First-principles data

Calculations on cubic SrZrO3 in Pm-3m with DFT (PBE) yield a cell volume (5 atoms) of 72.77 Å³ and a volume per atom of 14.55 Å³.

Calculations on BaMg2PtAu in I4mm with r2SCAN meta-GGA yield a conventional cell volume (Z = 2) of 239.0 Å³.

Calculations on FeB-type YNi with r2SCAN+D3 yield a cell volume of 157.8 Å³, a number of formula units Z of 4 and a volume per atom of 19.72 Å³.

Calculations on AgMgPO₄ in P1̄ with r2SCAN meta-GGA yield a unit cell volume (28 atoms) of 325.1 Å³.

With RPBE, we obtain for ordered Sn₁.₅Ge₀.₅C in I4̄m2 a cell volume V of 256.6 Å³ and a number of atoms in the cell of 12.

Calculations on Ca₂MgZn₃Al₄ in P4̄m2 with r2SCAN meta-GGA yield a volume of the unit cell of 201.5 Å³ and a number of formula units Z of 1.

With MACE-MPA-0 (machine-learned potential), we obtain for In₂GaSbAs₂ in P3m1 a volume of the unit cell of 179.7 Å³ and a number of formula units Z of 1.

Calculations on La₂TaPt₄Si₃ in P4̄m2 with DFT (PBEsol) yield a volume of the unit cell of 185.8 Å³ and a number of formula units Z of 1.

With RPBE, we obtain for Au₂Se₃ in Fdd2 a volume of the unit cell of 1043 Å³ and a number of atoms in the cell of 40.

Calculations on B2 RhAl in Pm-3m with r2SCAN meta-GGA yield a volume of the unit cell (Z = 1) of 26.72 Å³ and a volume per atom of 13.36 Å³.

Calculations on MgCd₃O₄ in Pmmm with HSE06 hybrid DFT yield a volume of the unit cell of 97.75 Å³ and a number of formula units Z of 1.

Calculations on ZnTi₄N₃ in P6₃/mmc with r2SCAN meta-GGA yield a volume of the unit cell (16 atoms) of 179.4 Å³.